First-principles data

Crystal & Space group & System & Method & Remark & Result \\
\hline
Ir2Hg5 & C2/m & on the lattice of Ir2Ag5 & DFT-r2SCAN & - & lowest optical phonon frequency at Γ (imaginary shown as negative) 60.05 cm-1 \\
yttrium scandium indium nitride YSc2In2N5 & R-3m & -1.5% isotropic strain within the (0001) plane & DFT-r2SCAN & - & lowest optical phonon frequency at Γ (imaginary shown as negative) 83.95 cm-1; mean κ_lat (T = 300 K) 12.36 W m-1 K-1; lattice thermal conductivity κ⊥ (normal to c) at 300 K 14.59 W m-1 K-1; lattice contribution to the c-axis thermal conductivity at 300 K 7.920 W m-1 K-1; κl,avg (300 K, no isotope scattering) 12.38 W m-1 K-1 \\
intermetallic Ti3Rh & Fm-3m & - & MACE-MPA-0 (machine-learned potential) & not the ground state & lowest optical phonon frequency at Γ (imaginary shown as negative) 113.4 cm-1 \\
strontium bismuth gallium oxide SrBi2Ga2O7 & R32 & keeping the SrBi2Al2O7 lattice & DFT-r2SCAN & - & lowest optical phonon frequency at Γ (imaginary shown as negative) -78.43 cm-1; one-third of the trace of the high-frequency dielectric tensor 3.691; n_avg (long-wavelength limit, mean over directions) 1.921; optical anisotropy Δn (ne − no) -0.165 \\
boron monoselenide (BSe) & R-3m & - & PBEsol+D3(BJ) & - & lowest optical phonon frequency at Γ (imaginary shown as negative) 126.4 cm-1 \\
D022 InPd3 & - & under 2.5 GPa & DFT-r2SCAN & - & lowest optical phonon frequency at Γ (imaginary shown as negative) 136.9 cm-1 \\
L12 Pt3Ti & Pm-3m & - & DFT-PBEsol & - & lowest optical phonon frequency at Γ (imaginary shown as negative) 106.6 cm-1 \\
intermetallic CaLaZnIn & F-43m & - & MACE-MPA-0 (machine-learned potential) & - & lowest optical phonon frequency at Γ (imaginary shown as negative) 70.99 cm-1 \\
Ag2GeO6Te & R3 & - & DFT-r2SCAN & - & lowest optical phonon frequency at Γ (imaginary shown as negative) 79.15 cm-1 \\
magnesium beryllium zinc telluride MgBeZn2Te4 & R3m & - & MACE-MPA-0 (machine-learned potential) & - & lowest optical phonon frequency at Γ (imaginary shown as negative) 33.59 cm-1 \\
ordered Hg0.2Zn0.8Se0.8Te0.2 & Imm2 & - & PET-OMAD-S+D3(BJ) (machine-learned potential) & - & lowest optical phonon frequency at Γ (imaginary shown as negative) 25.03 cm-1 \\
BeZn2CdS4 & P-42m & on the lattice of BeZn2CdSe4 & DFT-r2SCAN & - & lowest optical phonon frequency at Γ (imaginary shown as negative) 76.31 cm-1; one-third of the trace of the high-frequency dielectric tensor 5.376; n_avg (long-wavelength limit, mean over directions) 2.319; optical anisotropy Δn (ne − no) -0.018 \\
TaPtCuZn & F-43m & - & GAM & - & lowest optical phonon frequency at Γ (imaginary shown as negative) 131.9 cm-1 \\
Na2HfBrI5 & I4mm & - & PET-MAD-S 1.6 (machine-learned potential) & - & lowest optical phonon frequency at Γ (imaginary shown as negative) -29.00 cm-1 \\
lanthanum copper indium oxide LaCu2InO4 & P-3m1 & +1.5% isotropic strain within the (0001) plane & HISS+SOC & - & lowest optical phonon frequency at Γ (imaginary shown as negative) 33.25 cm-1 \\
As4OsSi4 & P1 & - & PET-OMAD-S (machine-learned potential) & - & lowest optical phonon frequency at Γ (imaginary shown as negative) 131.2 cm-1 \\
sodium strontium aluminum hydride NaSrAlH6 & F-43m & +1.5% shear deformation between [001] and [110] & DFT-PBEsol & - & lowest optical phonon frequency at Γ (imaginary shown as negative) 134.2 cm-1; one-third of the trace of the high-frequency dielectric tensor 4.136; n_avg (long-wavelength limit, mean over directions) 2.034 \\
Ag3CuSe6Si2 & P1 & under 0.5 GPa & PET-MAD-S 1.6 (machine-learned potential) & - & lowest optical phonon frequency at Γ (imaginary shown as negative) 21.29 cm-1 \\
intermetallic HfCo6Zn5 & Cmmm & - & DFT-PBEsol & - & lowest optical phonon frequency at Γ (imaginary shown as negative) 68.80 cm-1 \\
PtTe5 & P2/m & +1.12% shear strain between [010] and [100] & DFT-HSE06 & - & lowest optical phonon frequency at Γ (imaginary shown as negative) 23.62 cm-1 \\
intermetallic PdRu6 & R-3m & - & DFT-PBEsol & - & lowest optical phonon frequency at Γ (imaginary shown as negative) 65.93 cm-1 \\
ordered Cd0.25Hg0.25Zn0.5Se & P3m1 & +2.25% shear deformation between [11-20] and [1-100] & Stillinger-Weber (force field) & - & lowest optical phonon frequency at Γ (imaginary shown as negative) 40.92 cm-1 \\
intermetallic MgZrPd2 & Fm-3m & - & DFT-PBEsol & - & lowest optical phonon frequency at Γ (imaginary shown as negative) 91.37 cm-1 \\
AuAlSiSe4 & I-4 & - & DFT-r2SCAN & - & lowest optical phonon frequency at Γ (imaginary shown as negative) 30.43 cm-1 \\
Al3Bi3Cd3S2Se & Cm & keeping the Cd3Ga3Bi3SeS2 lattice & DFT-PBEsol & - & lowest optical phonon frequency at Γ (imaginary shown as negative) 36.64 cm-1 \\
CdNa2SSnTe3 & Cm & keeping the Na2ZnSnSTe3 lattice & PET-OMat-S (machine-learned potential) & - & lowest optical phonon frequency at Γ (imaginary shown as negative) 25.90 cm-1 \\
rubidium yttrium bismuth sulfide Rb2YBiS4 & P2/m & under 4 GPa & DFT-PBEsol & - & lowest optical phonon frequency at Γ (imaginary shown as negative) 57.29 cm-1 \\
zirconium vanadium nickel germanide ZrVNi2Ge4 & P4mm & - & MACE-MPA-0 (machine-learned potential) & - & lowest optical phonon frequency at Γ (imaginary shown as negative) 87.05 cm-1 \\
ordered LaP0.25As0.25Sb0.5 & P2/m & - & DFT-r2SCAN & - & lowest optical phonon frequency at Γ (imaginary shown as negative) 69.67 cm-1 \\
magnesium scandium gold silicide MgScAu2Si2 & P-6m2 & - & MACE-MPA-0 (machine-learned potential) & - & lowest optical phonon frequency at Γ (imaginary shown as negative) 68.69 cm-1 \\
Cs4Na2Li2TeSe3 & Fmm2 & - & DFT-PBEsol & - & lowest optical phonon frequency at Γ (imaginary shown as negative) 41.33 cm-1 \\
intermetallic TiRh5 & Cmmm & under uniaxial strain of +2% in the [001] direction & DFT-r2SCAN & - & lowest optical phonon frequency at Γ (imaginary shown as negative) 125.0 cm-1 \\